We ran r2SCAN, harmonic on BaPtC3 (P6/mmm) and found that its upper-to-lower edge frequency ratio of the lowest phonon band gap (r2SCAN, 1 if no gap) is 1, its zero-point energy EZP from r2SCAN phonons is 103.4 meV atom⁻¹ and its r2SCAN vibrational entropy at 298 K is 108.0 J/(mol K).